Calculated properties

With r²SCAN, we obtain for Y6AmO12 in R-3, rhombohedral a mean Bader atomic volume of yttrium of 12.5 Å³, a mean Bader atomic volume of americium of 13.9 Å³ and a mean Bader atomic volume of oxygen of 14.7 Å³.